First-principles data

| Crystal | Space group | Method | Result |
|---|---|---|---|
| Cu2HgSiSe4 | I-42m | vdW-DF2 | elastic constant C44 26.89 GPa; Poisson's ratio (Hill average) 0.318; longitudinal speed of sound in a polycrystal 3.582 km/s; transverse speed of sound in a polycrystal 1.849 km/s; elastic Debye temperature 208.7 K |
| InGa3AlP5 | R3m | SevenNet-l3i5 (machine-learned potential) | elastic constant C44 32.03 GPa; Poisson's ratio (Hill average) 0.270; Vickers hardness (empirical estimate) 5.548 GPa; longitudinal speed of sound in a polycrystal 5.509 km/s; transverse speed of sound in a polycrystal 3.092 km/s; elastic Debye temperature 366.4 K |
| NaCaSbCl6 | P312 | PET-OMat-S (machine-learned potential) | elastic constant C44 5.55 GPa; Poisson's ratio (Hill average) 0.317; longitudinal speed of sound in a polycrystal 3.200 km/s; transverse speed of sound in a polycrystal 1.657 km/s; elastic Debye temperature 178.9 K |
| ScPt2Cd | P4/mmm | MACE-MPA-0 (machine-learned potential) | elastic constant C44 66.04 GPa; Poisson's ratio (Hill average) 0.351 |
| In2GaP2Sb | I-4m2 | DFT (PBEsol) | elastic constant C44 34.07 GPa; Poisson's ratio (Hill average) 0.297; Vickers hardness (empirical estimate) 4.260 GPa; longitudinal speed of sound in a polycrystal 4.381 km/s; transverse speed of sound in a polycrystal 2.353 km/s; elastic Debye temperature 263.3 K |
| SbAlF6 | R-3 | PET-OMat-S (machine-learned potential) | elastic constant C44 35.84 GPa; Poisson's ratio (Hill average) 0.057; longitudinal speed of sound in a polycrystal 3.679 km/s; transverse speed of sound in a polycrystal 2.521 km/s; elastic Debye temperature 331.3 K |
| Mg3La3RuPd2 | P-62m | PET-OMat-S (machine-learned potential) | elastic constant C44 28.91 GPa; Poisson's ratio (Hill average) 0.381; longitudinal speed of sound in a polycrystal 3.587 km/s; transverse speed of sound in a polycrystal 1.573 km/s; elastic Debye temperature 184.1 K |